Calculated properties

With DFT (r2SCAN), we obtain for NaAgF6 (R-3) a bulk over shear modulus of 1.95, a longitudinal sound speed of 2.94 km/s, a transverse sound speed of 1.62 km/s, a mean sound speed of 1.81 km/s, a Debye temperature of 224 K and a minimum lattice thermal conductivity of 0.60 W/(m K). Calculations on C₅H₄O₄N₂ (#4) with r²SCAN+rVV10 yield an energy above hull of 588 meV/atom, a cohesive energy of 4.75 eV/atom and a density of 1.76 g/cm³.